Simulation summary

* CeRuSi (P4/nmm): MACE-MPA-0 (machine-learned potential) volume of the unit cell 120.3 Å³, number of formula units Z 2
* ulexite (NaCaB5O6(OH)6·5H2O): B3LYP volume of the unit cell (Z = 2) 705.6 Å³
* SnSi2 (P3m1): PBE volume of the unit cell 305.3 Å³, number of formula units Z 4
* RuTeSe (P213): r²SCAN volume of the unit cell 240.0 Å³, number of formula units Z 4, volume per atom 20.00 Å³
* Cs2PtCl5F (I4mm): r²SCAN+SOC volume of the unit cell 533.4 Å³, number of atoms in the cell 18
* Zn3Si2GeP6 (P31m): SevenNet-l3i5 (machine-learned potential) volume of the unit cell (Z = 1) 240.3 Å³
* Hf4ZnAlN2 (P-6m2): r²SCAN volume of the unit cell 124.4 Å³, number of formula units Z 1
* KTl2TaO4 (Cm): N12 volume of the unit cell 347.3 Å³, number of atoms in the cell 16